First-principles data

* Pd6AlSe2 (I-4m2): r2SCAN conventional cell volume (18 atoms) 312.5 Å³, volume per atom 17.36 Å³
* HfPt$_{6}$Ag (Amm2, orthorhombic): MACE-MPA-0 (machine-learned potential) volume of the unit cell (48 atoms) 779.7 Å³